1. magnesium manganese ruthenium phosphide MgMn₃Ru₃P₄ (P6̄m2): DFT-r2SCAN field gradient Vzz (Mg) 0.48 ×10²¹ V/m², field gradient's asymmetry (Mg) 0.00, quadrupole coupling size (Mg) 2.32 MHz, highest NQR line (Mg) 0.695 MHz, field gradient Vzz (Mn) -3.78 ×10²¹ V/m², field gradient's asymmetry (Mn) 0.72
2. silver mercury uranium sulfide Ag₂Hg₂US₆ (C2/m): r2SCAN+rVV10 shifted to the HSE06 gap refractive index at long wavelengths 3.06, electronic permittivity 9.38, refractive index at 589 nm 2.77, birefringence at long wavelengths 0.351, birefringence at 589 nm 1.168, onset of direct absorption at 1 per μm 1.24 eV
3. CuFe₂S₂Se₂Tl (Ccc2): DFT-r2SCAN computed band gap 0.84 eV
4. Ac₂Ba₂GeSSe₂ (Pmma): r2SCAN+rVV10 net magnetic moment 0.00 μB/atom
5. indium gallium nitride In₂Ga₃N₅ (I4̄m2), at 2 gigapascals: DFT-HSE06 volume 12.8 Å³/atom
6. Fe₂O₇P₂ (P2₁/c): DFT-HSE06 net magnetic moment 0.73 μB/atom
7. Br₃Hg₃Sb₂Tl (Pbcm): r2SCAN+rVV10 electron mass (along a) 0.22 m_e, electron mass (along c) 0.23 m_e, electron mass (along b) 0.55 m_e
8. Hg3UTe2Br6 (C2/m): r2SCAN+U net magnetic moment 0.17 μB/atom
9. Cs₃F₆N₃O₉Sb₂ (C2/c): DFT-r2SCAN energy above hull 87 meV/atom, cohesive energy 3.86 eV/atom, density 3.76 g/cm³, formation energy with spin-orbit coupling -1.576 eV/atom
10. scandium nickel antimonide Sc₅Ni₂Sb (I4/mcm): DFT-r2SCAN (remark: the magnetic order is undecided) largest atomic moment 0.09 μB, magnetisation 0.03 T, size of the spin polarisation at Fermi level 19 %
11. manganese zirconium sulfide MnZr₄S₈ (R3̄m): DFT-r2SCAN resistivity times mean free path along worst axis 59.9 ×10⁻¹⁶ Ω m²
12. Zn2WO4 (C2/c), Zn vacancy: r2SCAN with HSE06 band edges unpaired electrons (charge 0) 0.00, unpaired electrons (charge -1) 1, unpaired electrons (charge -2) 0.00
13. C₁₀H₁₀AuCl₅N₂ (Ibam): r2SCAN+rVV10 mean Bader charge (N) -1.37 e, mean Bader charge (H) 0.23 e, mean Bader charge (Au) 0.85 e, mean Bader charge (C) 0.21 e, mean Bader charge (Cl) -0.49 e
14. Ba2ZnGa5 (Cmcm): DFT-r2SCAN plasma frequency 2.34 eV, rms Fermi velocity 4.45 ×10⁵ m/s, resistivity times mean free path 42.5 ×10⁻¹⁶ Ω m², lowest plasma frequency 1.57 eV, highest plasma frequency 3.14 eV, resistivity times mean free path along best axis 24.9 ×10⁻¹⁶ Ω m²
15. intermetallic YCuBi₂ (P4/nmm): r2SCAN+rVV10 states at the Fermi level 0.29 per eV per atom
16. MnPS3 (P-31m), at 600 K: r2SCAN+rVV10 lattice thermal conductivity within one 100 nm grain (a) 2.4 W/(m K), lattice thermal conductivity within one 100 nm grain (b) 2.4 W/(m K), lattice thermal conductivity within one 100 nm grain (c) 0.57 W/(m K)
17. Cr3Al2B2 (Cmmm): DFT-r2SCAN elastic constant (C44) 156 GPa, elastic constant (C55) 173 GPa, elastic constant (C66) 158 GPa
18. silver palladium fluoride Ag₂PdF₆ (P4₂/mnm): DFT-r2SCAN energy above hull 0.0 meV/atom, cohesive energy 3.11 eV/atom, density 5.37 g/cm³
19. intermetallic Ba₂Rh₄Sn₃Bi (P4̄m2): DFT-r2SCAN net spin moment (with spin-orbit coupling) 0.31 μB per formula unit
20. potassium silver vanadium selenide K₂AgVSe₄ (Fddd): DFT-HSE06 electronic permittivity 5.16, refractive index 2.27, birefringence 0.302, reflectance below the gap 0.151, electronic polarisability 31.0 Å³ per formula unit
21. beta-SiZr (010) (Cmcm): DFT-r2SCAN surface energy 2.13 J/m2
22. beta-TaON (P21/c), Ta vacancy: r2SCAN with HSE06 band edges unpaired electrons (charge +3) 0.00, unpaired electrons (charge +1) 0.00, unpaired electrons (charge -4) 1, unpaired electrons (charge -5) 0.00
23. GeTe (100) (Fm3̄m)/CaS (100) (Fm3̄m) stack: r2SCAN+rVV10 work of separation 0.662 J/m², shortest distance across 2.96 Å, interface dipole 1.06 eV
24. BaRh2Ga9 (P6/mmm): DFT-r2SCAN resistivity times mean free path along worst axis 38.0 ×10⁻¹⁶ Ω m²
25. intermetallic PtCu₂Zn (P4/mmm): DFT-r2SCAN density 12.50 g/cm³, energy above competing phases -17 meV/atom, cohesive energy 4.07 eV/atom, states at Fermi level 0.19 per eV per atom
26. titanium aluminum carbide Ti₃AlC (R3̄m), lead at the titanium position, 1 out of 21: DFT-r2SCAN density of states within about 0.4 eV of the Fermi level 0.709 states/eV per atom
27. BO₄V (I4̄), temperature: 300, grain: 20: Boltzmann equation in the hybrid HSE06 mean width of the phonons, as a share of their frequency, at 300 K by the Boltzmann equation in HSE06 14.17 %
28. BrClEu (Pnma): r2SCAN+rVV10 shear modulus 20.5 GPa, Young's modulus 53.0 GPa, Poisson ratio 0.30, density 5.65 g/cm³, hydrostatic bulk modulus 43.1 GPa, universal anisotropy index 0.34
29. cesium scandium chromium telluride Cs₃Sc₂CrTe₆ (C2/m): r2SCAN+rVV10 effective density of valence states at 300 K 1.2e+19 per cm³, distance to the next valence band of its spin 0.00 eV, distance to the valence top of the other spin 0.07 eV
30. calcium silver tin sulfide CaAgSn₂S₄ (P2/m): DFT-r2SCAN states at the Fermi level 0.23 per eV per atom
31. PbHg2ZnSe4 (Pm): DFT-PBEsol computed band gap 0.00 eV
32. Ag2SiF6 (C2/m): DFT-r2SCAN volume 13.0 Å³/atom